Calculated properties

Au4Zn5 in C2/m | r²SCAN | Au 5d orbital occupancy per atom 9.8 | normalized first moment of the occupied Au 5d projected density of states about E_F -5.25 eV | Zn 3d orbital occupancy per atom 10 | normalized first moment of the occupied Zn 3d projected density of states about E_F -7.94 eV
akimotoite (MgSiO3), Li at the Mg position (Li_{Mg}), at the allowed chemical potentials that minimize its formation energy | r2SCAN with HSE06 band edges (remark: further charges may be stable) | E_form (E_F at midgap) -0.98 eV
ferroelectric orthorhombic HfO2(100) with a cubic LaSn3(110) overlayer | r2SCAN+rVV10 (remark: this method failed a lab check: work of separation) | work of separation 0.947 J m-2
MgZrAu4 in C2/m | r²SCAN | average imaginary part of the interband relative permittivity (800–2500 nm) 22
tetragonal In2Al3P5 in I-4m2, in the In2Al3As5 lattice | HSE | calculated direct band gap 2.055 eV
tetragonal TiPtNiZn in I-4m2, (100) surface plane, thickness t = 5.7 Å | WC (remark: doubtful: it includes the strain energy of another functional's geometry) | surface energy per unit area 2.44 J m-2
cubic SrF2(110) with a cubic RhSi(110) overlayer | r2SCAN+rVV10 (remark: this method failed a lab check: work of separation) | work of separation 0.541 J m-2
monoclinic C12H6O4S4 in P21/c | r2SCAN+rVV10 | S 3p orbital occupancy per atom 2.6 | DOS-weighted average of E − E_VBM over occupied S 3p states -5.45 eV
orthorhombic Li3NiO3 in Pnnm | r2SCAN+U | bulk modulus K 84 GPa
monoclinic InGaAl2BSb5 in Cm | HSE | heat of formation -0.05 eV per atom
Ba4MnTa3O12 in Im-3m | r2SCAN+U | tantalum electric field gradient (EFG) asymmetry parameter 0.00 | size of the Ta NMR quadrupolar coupling C_Q 3242 MHz | Ta NQR frequency ν_NQR (highest line) 695 MHz
monoclinic TiV2C3 in C2/m | r²SCAN | bulk modulus K 302 GPa
tetragonal NbP2S8 in P-4n2, for T = 300 K | r²SCAN | frequency at which the normalised accumulated lattice thermal conductivity for 100 nm crystallites reaches 50% 40 cm-1 | frequency at which the normalised accumulated lattice thermal conductivity for 100 nm crystallites reaches 90% 111 cm-1
orthorhombic Sr2Pd3Au4 in Fmmm | r²SCAN | ρλ figure of merit along the worst transport axis 26.1 ×10⁻¹⁶ Ω m²
tetragonal Cu15Ga in P4/mmm | r²SCAN | volume per atom 11.6 Å³/atom
trigonal Al2NP in P3m1 | DFT-LDA | bulk modulus K 122 GPa
cubic CaMo2O4 in Fd-3m, u: 4.2, double counting: following, bands: r2scan, kelvin: 600 | r2SCAN+DMFT at 600 K with U = 4.2 eV, paramagnetic | charge gap of the paramagnetic DMFT solution 1.52 eV | largest long-lived local moment of the paramagnet along a single axis from dynamical mean-field theory 2.73 Bohr magnetons | largest DMFT instantaneous on-site magnetic moment (z component) 2.89 Bohr magnetons
defect chalcopyrite CdIn2Te4 in I-4, (103) surface | r²SCAN | surface energy per unit area 0.39 J m-2
trigonal AsAlNSb in P3m1, in the InAlNSb lattice | HSE (remark: doubtful) | mean Fermi velocity ⟨v_F⟩ 9.770 10⁵ m/s
monoclinic AgVP2O7 in P21/c, (100) surface plane, outermost layer O, subsurface O and P, from the bulk band edges | r2SCAN+U | E_vac − E_VBM 6.38 eV
tetragonal TaNi in P4/nmm | PET-OMat-S (machine-learned potential) | heat of formation -0.24 eV per atom
monoclinic Sr2CuAg2 in C2/m | r²SCAN | bulk modulus K 35 GPa
hexagonal RbScO2 in P63/mmc, under 3 GPa pressure | G0W0+BSE | E_b (lowest direct exciton) 0.579 eV | refractive index at 589 nm including excitonic effects 2.026
ScAl3/6H-SiC(0001) | r²SCAN | γ_int 1.63 J m-2
monoclinic PtSiP in P21 | r2SCAN + SOC | spin splitting of the valence band 41 meV | conduction-band spin splitting 80 meV
tetragonal CoO in P42/mmc | GGA-PBEsol | lowest ω_opt(Γ) (< 0 if imaginary) 199.9 cm-1
cubic Rb2LaNpO6 in Fm-3m | r2SCAN shifted to the HSE06 gap | direct absorption edge (α = 10 μm⁻¹) 4.29 eV | α_direct at λ = 589 nm 0.00 per μm | ideal PCE at 0.5 μm absorber thickness (direct transitions only) 0.2 %
monoclinic Ca11Fe2N10 in Cm | r²SCAN | Bader partial charge averaged over Ca sites 1.43 e | Bader partial charge averaged over Fe sites 0.88 e | Bader partial charge averaged over N sites -1.75 e
orthorhombic HoGa2 in Imma, (112) surface plane | r²SCAN (remark: on (112), next to Ho) | kinetic barrier to dissociative adsorption of H2 gas with the r2SCAN meta-GGA 0.04 eV | dissociation barrier of adsorbed H2 (r2SCAN) 0.25 eV | r2SCAN TS energy for H2 dissociation relative to the gas-phase molecule and clean surface -0.02 eV
GdFeO3 in Pnma | r2SCAN+U | energy offset ΔE to the next same-spin valence band 0.00 eV
tetragonal CaTe2 in I4/mcm | r2SCAN+rVV10 | electron eff. mass (ab plane) 0.32 mₑ | electron effective mass along the c axis 3.0 mₑ
tetragonal Fe2PdAl3 in P4/mmm, (001) surface plane, outermost layer Pd, subsurface Al and, on the other side, outermost layer Al, subsurface Fe, Al and Fe | r²SCAN | mean surface excess energy per unit area 1.86 J m-2 | average isotropic surface stress (positive = tensile) 1.4 N/m